Compound & Space group & System & Method & Remark & Result \\
\hline
RbK2CeI6 & No. 146 & - & r²SCAN+U & - & net magnetic moment 0.10 μB/atom \\
double perovskite NaGdMgWO$_{6}$ & - & - & r2SCAN & - & elastic constant (C46) -0.1 GPa \\
As3La3LuSb3Y2 & Cm & - & PBEsol & - & lowest optical phonon at the zone centre (negative if imaginary) 73.81 cm⁻¹ \\
Ca$_{2}$Zr$_{2}$BiSb & No. 99 & - & r²SCAN+rVV10 & - & plasma frequency 2.60 eV; rms Fermi velocity 5.10 ×10⁵ m/s; resistivity times mean free path 37.6 ×10⁻¹⁶ Ω m²; lowest plasma frequency 0.50 eV; highest plasma frequency 3.16 eV; resistivity times mean free path along best axis 25.4 ×10⁻¹⁶ Ω m² \\
Sc$_{2}$Co$_{3}$Si(10$\bar{1}$0) & No. 194 & t$_{film}$ = 4.3 Å & HISS & doubtful: it includes the strain energy of another functional's geometry & surface energy 0.70 J/m2 \\
ZrV$_{4}$Mo$_{5}$ & No. 123 & - & r2SCAN & - & interband ε2 (3 eV) 22; interband ε2 (5 eV) 14 \\
HfN(100) (Fm$\bar{3}$m)/MgTe(10$\bar{1}$0) (P6$_{3}$mc) interface & - & - & r²SCAN+rVV10 & this method failed a lab check: work of separation & work of separation 0.750 J/m² \\
Ca$_{6}$Au$_{5}$Sn & No. 71 & - & r2SCAN & - & states at the Fermi level per eV per atom of its element (Ca 3d) 0.45; states at the Fermi level per eV per atom of its element (Au 5d) 0.048; states at the Fermi level per eV per atom of its element (Sn 5s) 0.022; states at the Fermi level per eV per atom of its element (Sn 5p) 0.51 \\